Computed values

tin(II) bromide (C2/m) was studied in LDA, where its atomic volume equals 29.2 Å^3/atom.

Within r²SCAN, hcp Ru (P63/mmc) is found to have a magnetic moment per atom of 0.00 μB per atom.

Within r2SCAN+rVV10, Ca<sub>4</sub>PbPo<sub>5</sub> (I4/mmm) is found to have a Pb 6s PDOS per atom integrated over occupied states of 1.9, a band center ε_6s − E<sub>VBM</sub> of occupied Pb states of -7.60 eV, a Pb 6p PDOS per atom integrated over occupied states of 1.9, a band center ε_6p − E<sub>VBM</sub> of occupied Pb states of -2.97 eV, a Po 6p PDOS per atom integrated over occupied states of 5.2 and a band center ε_6p − E<sub>VBM</sub> of occupied Po states of -1.77 eV.

AgCa<sub>4</sub>Cd<sub>3</sub> (R-3m) was studied in r²SCAN, where its ⟨ε<sub>2</sub>^inter⟩ (800–2500 nm) equals 8.3.